First-principles data

r2SCAN meta-GGA run on Hf7AsO16 (P1) finished: unit cell volume (Z = 2) = 538.6 Å³
GFN1-xTB (tight binding) run on SnSi3CGe3 (Pm) finished: unit cell volume (8 atoms) = 167.9 Å³
GFN1-xTB (tight binding) run on SnGe3C4 (P3m1) finished: unit cell volume = 100.7 Å³, number of atoms in the cell = 8, volume per atom = 12.59 Å³
DFT (PBE) run on Zr3Si3N8 (R3) finished: unit cell volume (hexagonal axes, Z = 3) = 505.2 Å³
PET-OMat-S (machine-learned potential) run on Hf3ScBi2 (P-4m2) finished: unit cell volume (6 atoms) = 144.8 Å³
PET-OMat-S (machine-learned potential) run on MnRu (Pm-3m) finished: unit cell volume = 26.82 Å³, number of formula units Z = 1, volume per atom = 13.41 Å³
DFT (PBEsol) run on TaRhNiCu (I-4m2) finished: unit cell volume = 104.7 Å³, number of formula units Z = 2, volume per atom = 13.09 Å³
PET-OMat-S (machine-learned potential) run on RuGe (F-43m) finished: unit cell volume (Z = 4) = 166.0 Å³
r2SCAN+rVV10 run on Ba2OSe (R-3m) finished: unit cell volume (hexagonal axes) = 330.8 Å³, number of atoms in the cell = 12
HSE06 hybrid DFT run on CdAuO2 (P-1) finished: unit cell volume = 116.2 Å³, number of formula units Z = 2
HSE06+D3 run on YCuTe2 (P2/m) finished: unit cell volume = 210.6 Å³, number of atoms in the cell = 8
r2SCAN meta-GGA run on Li2Ta2Se3S (P3m1) finished: unit cell volume (8 atoms) = 140.1 Å³
DFT (PBE) run on Cd4Hg2S3Se3 (P-3m1) finished: unit cell volume (Z = 1) = 270.9 Å³
DFT-LDA run on Ba2TiSnO6 (Fm-3m) finished: unit cell volume = 521.5 Å³, number of formula units Z = 4
DFT (PBE) run on ZrIrSi (Pnma) finished: unit cell volume = 194.5 Å³, number of formula units Z = 4
r2SCANh run on In4AlP4As (Imm2) finished: unit cell volume = 499.0 Å³, number of formula units Z = 2